Simulation summary

crystal	symmetry	case	method	result
cubic TiCo	Pm-3m, cubic	-3.6% axial strain along [111] at fixed cross-section	vdW-DF	electronic density of states near the Fermi level (within about 0.2 eV) 1.182 states/eV per atom; avg. Fermi velocity v_F 3.066 10⁵ m/s; spin polarisation in the vicinity of the Fermi level 11.95 %; σ (uniaxial, tension positive) -10.26 GPa
Ti2Ag	I4/mmm	-1% uniaxial strain along [001]	TM	electronic density of states near the Fermi level (within about 0.2 eV) 0.582 states/eV per atom; avg. Fermi velocity v_F 3.623 10⁵ m/s